## hexagonal Ni3In, isolated Sn solute atom
r²SCAN results
remark: it replaces In; with a chemical potential of -0.44 eV for the replaced atom
solution enthalpy referenced to the pure solute element: -0.78 eV

## tetragonal diplatinum silicide, isolated Sn solute atom
r²SCAN results
remark: it replaces Si; with a chemical potential of -1.88 eV for the replaced atom
solution enthalpy referenced to the pure solute element: -0.30 eV

## Y3Rh (Pnma), isolated Al solute atom
r²SCAN results
remark: it replaces Rh; with a chemical potential of -2.08 eV for the replaced atom
solution enthalpy referenced to the pure solute element: -0.48 eV

## MnP-type platinum silicide, isolated Bi solute atom
r²SCAN results
remark: it replaces Si; with a chemical potential of -0.44 eV for the replaced atom
solution enthalpy referenced to the pure solute element: 2.18 eV